DFT results

Crystal & Symmetry & Method & Result \\
\hline
rhombohedral SrZnS2O8 & R-3, #148 & r2SCAN & E_above_hull 24 meV/atom; cohesive energy Ec 4.63 eV/atom; ρ_calc 4.07 g/cm^3 \\
monoclinic HgPb2S2I2 & C2/m, #12 & r²SCAN+rVV10 & E_above_hull 0.0 meV/atom; cohesive energy Ec 2.87 eV/atom; ρ_calc 6.93 g/cm^3; formation energy per atom including spin-orbit coupling -0.510 eV/atom \\